[HSE06 with spin–orbit coupling] downeyite (selenium dioxide), hole carriers: peak relaxation-time-normalized power factor at 300 K = 11 ×10¹⁰ W/(m K² s), peak relaxation-time-normalized power factor at 600 K = 28 ×10¹⁰ W/(m K² s), peak relaxation-time-normalized power factor at 900 K = 41 ×10¹⁰ W/(m K² s)